With DFT-r2SCAN, we obtain for Ba2PtAu3In4 [P-4m2, No. 115] an energy above hull of 26 meV/atom, a cohesive energy of 3.64 eV/atom, a states at Fermi level of 0.51 per eV per atom, an unenhanced Sommerfeld coefficient of 12.1 mJ/(mol K²), a density of 9.72 g/cm³ and a formation energy with spin-orbit coupling of -0.674 eV/atom.

With DFT-r2SCAN, we obtain for ordered Ba0.5Ca0.5B6 [Fm-3m, No. 225] an energy above hull of 9 meV/atom, a cohesive energy of 6.08 eV/atom, a states at Fermi level of 0.011 per eV per atom, an unenhanced Sommerfeld coefficient of 0.21 mJ/(mol K²) and a density of 3.43 g/cm³.